Computed values

Formula; Symmetry; Functional; Remark; Result
Ag1 Lu1 Pb1; P-62m, hexagonal; r2SCAN; -; net moment per formula unit 0.00 μB
Rh3 Sr1 Zr2; P4/mmm, tetragonal; r2SCAN; -; magnetic moment per formula unit 0.00 μB
Bi1 F1 Nb2 O6; Imma, orthorhombic; r2SCAN; -; magnetic moment 0.00 μB/formula unit
C1 In2 Ti6; Fm-3m, cubic; LAK; -; net moment 5.82 μB/formula unit
Nb1 S8 Zr6; Fm-3m, cubic; r2SCAN; the magnetic order is undecided; total magnetic moment 0.33 μB per formula unit
Bi1 La1 O3; P4/nmm, tetragonal; r2SCAN+D4; -; net moment per formula unit 0.00 μB
PuPd2; I4/mmm; PBEsol; -; total magnetic moment per formula unit 0.00 μB
Ca2BeP2; Ibam; PBE; -; net moment per formula unit 0.00 μB